First-principles data

* TiZrAl4Mg2N8 (P1): HSE calculated direct band gap 4.83 eV, bandgap calculated with spin–orbit coupling (SOC) 4.45 eV
* potassium protactinium uranium oxide (KPaUO6) (Imma): HSE calculated direct band gap 3.88 eV, bandgap calculated with spin–orbit coupling (SOC) 3.41 eV, calculated smallest direct gap including spin–orbit coupling (SOC) 3.50 eV
* thallium nickel sulfide (TlNi2S3) (P-3m1): r²SCAN calculated direct band gap 0.48 eV, bandgap calculated with spin–orbit coupling (SOC) 0.43 eV
* double perovskite OsMgSr2O6: HSE calculated direct band gap 0.15 eV
* KSrVO4 (P212121): HSE calculated direct band gap 5.52 eV, bandgap calculated with spin–orbit coupling (SOC) 5.50 eV
* thallium barium lead chloride (TlBaPb2Cl8) (Pmmm): HSE calculated direct band gap 0.90 eV, bandgap calculated with spin–orbit coupling (SOC) 0.82 eV
* K2NaNpO5 (Immm): HSE calculated direct band gap 3.12 eV, bandgap calculated with spin–orbit coupling (SOC) 2.59 eV, calculated smallest direct gap including spin–orbit coupling (SOC) 2.74 eV
* SnSc2SiSe6 (R3): r2SCAN+rVV10 calculated direct band gap 1.33 eV
* ZnLaPO (P4/nmm): GW (G0W0@r2SCAN) calculated direct band gap 1.67 eV, quasi-particle pole strength at the valence band top 0.77, renormalisation factor Z at the conduction-band minimum 0.80, bandgap calculated with spin–orbit coupling (SOC) 1.64 eV, calculated smallest direct gap including spin–orbit coupling (SOC) 1.64 eV [observed: band gap = 1.5 eV (approximate)]
* SnLaSbO6 (P312): HSE calculated direct band gap 5.25 eV, bandgap calculated with spin–orbit coupling (SOC) 5.11 eV, mass density 6.16 g/cm^3, signed distance to the hull of all other phases (positive above) -14 meV atom⁻¹
* Bi4Po3Se3 (Cm): r2SCAN+rVV10 calculated direct band gap 0.23 eV, bandgap calculated with spin–orbit coupling (SOC) 0.00 eV
* CsTeSe3 (P2_1/c): r2SCAN+rVV10 calculated direct band gap 1.22 eV, bandgap calculated with spin–orbit coupling (SOC) 0.88 eV
* strontium uranium bromide (SrUBr6) (C2/c): r2SCAN+rVV10 calculated direct band gap 0.94 eV, bandgap calculated with spin–orbit coupling (SOC) 0.81 eV
* Cs4B2O5 (Cm): r²SCAN calculated direct band gap 3.10 eV
* NaMnAsO7C (P2_1): HSE calculated direct band gap 3.59 eV
* aluminum vanadium oxide (AlVO4) (P6_3mc): HSE calculated direct band gap 4.95 eV, bandgap calculated with spin–orbit coupling (SOC) 4.94 eV
* C12H15ClO3 (P21): r2SCAN+rVV10 calculated direct band gap 4.18 eV
* C24H24I2S2Si2 (P-1): HSE calculated direct band gap 1.94 eV, bandgap calculated with spin–orbit coupling (SOC) 1.75 eV, calculated smallest direct gap including spin–orbit coupling (SOC) 1.94 eV
* Sr2Li2AsP (P-6m2): HSE calculated direct band gap 2.04 eV, bandgap calculated with spin–orbit coupling (SOC) 1.91 eV
* Pd2SeS (Pmc2_1), nonmagnetic calculation: r2SCAN+rVV10 calculated direct band gap 0.58 eV
* intermetallic TaCoCuGa (F-43m): r²SCAN calculated direct band gap 0.43 eV, bandgap calculated with spin–orbit coupling (SOC) 0.27 eV
* C9H4Br3N (P2_1/c): HSE calculated direct band gap 3.61 eV, bandgap calculated with spin–orbit coupling (SOC) 3.61 eV
* Na4SiS4 (P-42_1c): HSE calculated direct band gap 3.92 eV, bandgap calculated with spin–orbit coupling (SOC) 3.91 eV
* Cu2Ca3O4Br2 (I4/mmm): HSE calculated direct band gap 3.56 eV